- hexagonal close-packed argon: PET-OMat-S (machine-learned potential) (remark: doubtful: it includes the strain energy of another functional's geometry) total energy with respect to the face-centered cubic phase 0.38 meV per atom